Cd4S3Te in Pm
functional: DFT-r2SCAN
mean electron effective mass: 0.14 m_e

V3MoRh4 in Pmma
functional: DFT-r2SCAN
states at the Fermi level per eV per atom of its element (V 3d): 1.30
states at the Fermi level per eV per atom of its element (Mo 4d): 0.86
states at the Fermi level per eV per atom of its element (Rh 4d): 0.44

ZrBa4O6 in R-3c, (01-12) surface, half a plane of Ba termination above O, from the bulk band edges
functional: DFT-HSE06
surface electron affinity: -1.37 eV

Cu3NiPt in Imm2, (110) surface, 4.2 Å film
functional: DFT-PBEsol
theoretical band gap: 0.00 eV

SnGe7C4 in P3m1
functional: GFN1-xTB (tight binding)
remark: without LO-TO splitting
highest zone-center phonon frequency: 647 cm-1

Gd4Y12O23 in P1
functional: DFT-HSE06
theoretical least direct gap: 1.81 eV
theoretical band gap with spin-orbit coupling: 1.71 eV

ReRb2OCl5 in I4mm
functional: r2SCAN+rVV10
field gradient Vzz (Rb): 2.44 ×10²¹ V/m²
field gradient's asymmetry (Rb): 0.22
quadrupole coupling size (Rb): 7.87 MHz
highest NQR line (Rb): 3.96 MHz
field gradient Vzz (Re): 23.0 ×10²¹ V/m²
field gradient's asymmetry (Re): 0.00

AcSbF8 in P2_1/m
functional: DFT-HSE06
theoretical band gap: 6.18 eV

amorphous Si67La25Ti8 oxide
functional: DFT-r2SCAN
remark: a learned potential made the glass
theoretical gap with tail states: 3.784 eV

InLi2AsI6 in R-3
functional: DFT (LDA)
remark: doubtful: it includes the strain energy of another functional's geometry
formation energy: -0.95 eV/atom

Er2Mn12P7 in P-6
functional: DFT-r2SCAN
remark: metallic, and in good metals electrons carry most of the heat
bulk over shear modulus: 1.12
longitudinal sound speed: 5.31 km/s
transverse sound speed: 3.39 km/s
mean sound speed: 3.72 km/s
Debye temperature: 461 K
minimum lattice thermal conductivity: 1.2 W/(m K)

Ca2LiGe3 in Pnnm
functional: DFT-r2SCAN
mean interband ε2 from 800 to 2500 nm: 4.9

SnZn2SiP4 in I-4, Zn vacancy (VZn), site 2c at 0 0.5 0.25
functional: DFT-HSE06
remark: further charges may be stable
transition level above valence band (+2/-1): 0.50 eV
transition level below conduction band (+2/-1): 1.45 eV
transition level above valence band (-1/-2): 0.66 eV
transition level below conduction band (-1/-2): 1.29 eV

PdF5 in C2/c
functional: r2SCAN+rVV10
vibrational free energy (50 K): 58 meV/atom
vibrational free energy (100 K): 56 meV/atom
vibrational free energy (200 K): 44 meV/atom
vibrational free energy (298 K): 23 meV/atom
vibrational free energy (600 K): -77 meV/atom
vibrational free energy (1000 K): -266 meV/atom

InHg2AgTe4 in I-42m
functional: DFT-PBEsol
bulk modulus: 43 GPa

PdIr4B4 in P-1
functional: DFT-r2SCAN
states at the Fermi level per eV per atom of its element (Ir 5d): 0.47
states at the Fermi level per eV per atom of its element (Pd 4d): 0.29
states at the Fermi level per eV per atom of its element (B 2p): 0.10

TmHoRb2S4 in P2/m
functional: r2SCAN+rVV10
remark: 4f levels left out
energy above hull: 0.0 meV/atom
density: 5.00 g/cm³

GaPt on amorphous ZrO2
functional: r2SCAN with HSE06 band edges
remark: a learned potential made the glass; doubtful
hole barrier: 3.68 eV

CdCuRbSe2 in Cmme
functional: r2SCAN+rVV10
energy above hull: 41 meV/atom
cohesive energy: 3.12 eV/atom
density: 5.13 g/cm³

LaIr3Si7 in R-3c
functional: DFT-r2SCAN
field gradient Vzz (La): 7.85 ×10²¹ V/m²
field gradient's asymmetry (La): 0.00
quadrupole coupling size (La): 39.1 MHz
highest NQR line (La): 8.38 MHz

Pm-3m RbMnF3(100) deposited on F-43m AlSb(100)
functional: r2SCAN+rVV10
work of separation: 1.30 J/m²
shortest distance across: 1.74 Å
interface dipole: -1.92 eV

La2GeSi in Amm2
functional: DFT-r2SCAN
plasma frequency: 2.88 eV
rms Fermi velocity: 3.57 ×10⁵ m/s
resistivity times mean free path: 22.0 ×10⁻¹⁶ Ω m²
lowest plasma frequency: 2.48 eV
highest plasma frequency: 3.29 eV
resistivity times mean free path along best axis: 17.8 ×10⁻¹⁶ Ω m²

Rh5Ta4 in I4/mmm
functional: DFT-r2SCAN
permittivity at 633 nm (ε1): 16
permittivity at 633 nm (ε2): 30

SrNi6Sn6 in Immm
functional: DFT-r2SCAN
mean interband ε2 from 800 to 2500 nm: 33